Simulation summary

SnAg<sub>2</sub>F<sub>7</sub> (space group No. 15) | r2SCAN+SOC | spin magnetisation: 0.09 T
ZnPt<sub>12</sub>Mn<sub>3</sub> (space group No. 123) | r2SCAN+SOC | spin magnetisation: 0.68 T